First-principles data

| Formula | Symmetry | Method | Remark | Result |
|---|---|---|---|---|
| cubic PdSn2 | #225 | DFT-PBEsol | - | cell volume V (12 atoms) 267.1 Å³; volume per atom 22.26 Å³ |
| fcc gallium | - | WC | - | cell volume V (4 atoms) 71.75 Å³; volume per atom 17.94 Å³ |
| metacinnabar (mercury sulfide) | - | PET-OMat-S (machine-learned potential) | - | unit cell volume 215.8 Å³; number of atoms in the cell 8 |
| Ge2Sn | P-3m1 | DFT (LDA) | - | volume of the conventional unit cell 153.1 Å³; number of atoms in the cell 6 |
| HfTi2MoN4 | P3m1 | DFT (LDA) | - | unit cell volume (8 atoms) 77.94 Å³ |
| hexagonal manganese sulfide | #194 | DFT (LDA) | not the ground state | cell volume V 47.89 Å³; number of atoms in the cell 4 |
| CaTa2O6 | P42/mnm | CHGNet 0.3.0 (machine-learned potential) | - | volume of the conventional unit cell 232.3 Å³; number of formula units Z 2 |
| hexagonal Ti3Ru2CoAl3 | #189 | r2SCAN+rVV10 | - | unit cell volume 129.8 Å³; number of formula units Z 1 |
| monoclinic niobium tetrabromide | #12 | PBE+D3 | - | unit cell volume (Z = 4) 574.2 Å³ |
| monoclinic PbSi2Ge2 | #8 | DFT-r2SCAN | - | conventional cell volume 492.5 Å³; number of formula units Z 4 |
| monoclinic Lu7Te8I5 | #8 | r2SCAN+D4 | - | unit cell volume (Z = 2) 1442 Å³ |
| ScNiGe | Pnma | DFT-r2SCAN | - | unit cell volume 185.2 Å³; number of formula units Z 4 |